First-principles data

1. Bi1 O3 Sr1 (space group No. 15): HSE06 with spin–orbit coupling intrinsic Seebeck coefficient along the direction of highest electrical conductivity at 900 K -398 μV/K, intrinsic thermopower along the second most conductive direction at 900 K -179 μV/K, undoped Seebeck coefficient along the third-best conducting direction at 900 K -355 μV/K
2. Ag5AsSe4 (space group P1): r2SCAN with spin–orbit coupling (remark: The undoped crystal's own electrons and holes change the coefficient by 10 μV/K or more up to 10¹⁸ per cm³ at 900 K, and the second set's often at heavier doping and lower temperature too. Those values hang on the gap, and on giving electrons and holes the same relaxation time. r2SCAN usually makes a gap too narrow. HSE06 gives these bands a gap of 1.52 eV) Seebeck coefficient α at 600 K without doping -428 μV/K, Seebeck coefficient α at 900 K without doping -345 μV/K
3. Nb3 S6 Sn1 (space group No. 193): HSE06 with spin–orbit coupling Seebeck coefficient Sa of the undoped material at 300 K 10 μV/K, Seebeck coefficient Sa of the undoped material at 600 K 20 μV/K, Seebeck coefficient Sa of the undoped material at 900 K 30 μV/K, Seebeck tensor component Scc at 300 K without doping 20 μV/K, Seebeck tensor component Scc at 600 K without doping 69 μV/K, Seebeck tensor component Scc at 900 K without doping 121 μV/K
4. ordered Bi2Se0.5S2.5 (space group No. 12): HSE06 with spin–orbit coupling intrinsic Seebeck coefficient along the direction of highest electrical conductivity at 300 K -585 μV/K, intrinsic Seebeck coefficient along the direction of highest electrical conductivity at 600 K -327 μV/K, intrinsic Seebeck coefficient along the direction of highest electrical conductivity at 900 K -236 μV/K, intrinsic thermopower along the second most conductive direction at 300 K -577 μV/K, intrinsic thermopower along the second most conductive direction at 600 K -355 μV/K, intrinsic thermopower along the second most conductive direction at 900 K -275 μV/K